Simulation summary

sX-LDA run on AlGaN₂ (#129), biaxially strained by +0.8% in the (001) plane finished: calculated lowest direct bandgap = 3.065 eV
evGW0@r2SCAN run on Br₅LiSn₂ (#1) finished: calculated lowest direct bandgap = 3.206 eV
DFT-HSE06 run on Pd₂S₃Se (#4), biaxially strained by -0.8% in the (001) plane finished: calculated lowest direct bandgap = 1.693 eV
DFT-PBEsol run on Ag₂BaSe₂SiTe₂ (#42) finished: calculated lowest direct bandgap = 0.384 eV